First-principles data

## TbTiGe in P4/nmm
r2SCAN results
Tb local moment (4f moments not included): -0.17 μB
Ti local moment (4f moments not included): 0.74 μB